Na2PdC2 [P-3m1] was studied in r2SCAN, where its √⟨u_c²⟩ of Na at 298 K equals 0.177 Å, its root-mean-square displacement of sodium perpendicular to the c axis at 298 K equals 0.150 Å, its √⟨u_c²⟩ of Pd at 298 K equals 0.080 Å, its root-mean-square displacement of palladium perpendicular to the c axis at 298 K equals 0.145 Å, its √⟨u_c²⟩ of C at 298 K equals 0.084 Å and its root-mean-square displacement of carbon perpendicular to the c axis at 298 K equals 0.139 Å.
Within r²SCAN+rVV10, LuSBr [Pmmn] is found to have a root mean square displacement (RMSD) of Lu along the crystallographic a axis at 298 K of 0.088 Å, an RMS atomic displacement (Lu, b axis, 298 K) of 0.083 Å, a √⟨u_c²⟩ of Lu at 298 K of 0.124 Å, a root mean square displacement (RMSD) of S along the crystallographic a axis at 298 K of 0.097 Å, an RMS atomic displacement (S, b axis, 298 K) of 0.075 Å and a √⟨u_c²⟩ of S at 298 K of 0.123 Å.